compound; symmetry; functional; average nearest-neighbor distance around Sr (CN = 6) [Å]; average nearest-neighbor distance around Mg (CN = 6) [Å]
Sr₂Mg₃AsP₇; Cm; r2SCAN; 3.020; 2.844